Mg3CdTe4 (magnesium cadmium telluride) [P-4m2] by r2SCAN meta-GGA => temperature coefficient of the valence band edge at room temperature (fixed lattice) 0.36 meV/K, VBM ZPR (fixed lattice) 50 meV, valence band edge shift at room temperature (fixed lattice) 133 meV
wurtzite-derived Mg2PN3 by r2SCAN meta-GGA => temperature coefficient of the valence band edge at room temperature (fixed lattice) 0.19 meV/K, VBM ZPR (fixed lattice) 208 meV, valence band edge shift at room temperature (fixed lattice) 239 meV
Sn3GeTe4 [R3m] by r2SCAN meta-GGA => temperature coefficient of the conduction band edge at room temperature (fixed lattice) -0.18 meV/K, fixed-lattice zero-point renormalisation of the conduction band edge -14 meV, phonon-induced CBM shift at room temperature in a fixed cell -60 meV
BaNiO2 (barium nickel oxide) [Cmcm] by r2SCAN meta-GGA => temperature coefficient of the valence band edge at room temperature (fixed lattice) 0.37 meV/K, VBM ZPR (fixed lattice) 122 meV, valence band edge shift at room temperature (fixed lattice) 204 meV
rhombohedral B4C by r2SCAN meta-GGA => temperature coefficient of the conduction band edge at room temperature (fixed lattice) -0.07 meV/K, fixed-lattice zero-point renormalisation of the conduction band edge -87 meV, phonon-induced CBM shift at room temperature in a fixed cell -95 meV
InSe3 (indium selenide) [P1] by r2SCAN meta-GGA => temperature coefficient of the valence band edge at room temperature (fixed lattice) 0.40 meV/K, VBM ZPR (fixed lattice) 44 meV, valence band edge shift at room temperature (fixed lattice) 144 meV
Mg3WN4 (magnesium tungsten nitride) [Pmn2_1] by r2SCAN meta-GGA => temperature coefficient of the conduction band edge at room temperature (fixed lattice) -0.31 meV/K, fixed-lattice zero-point renormalisation of the conduction band edge -251 meV, phonon-induced CBM shift at room temperature in a fixed cell -305 meV